Simulation summary

formula; space group; method; result
ZnPbBr4; No. 10; SevenNet-l3i5+D3(BJ) (machine-learned potential); "unit cell volume 179.7 Å³; number of atoms in the cell 6"
NiCuPTe2; No. 36; MACE-MPA-0 (machine-learned potential); "volume of the unit cell 406.2 Å³; number of atoms in the cell 20"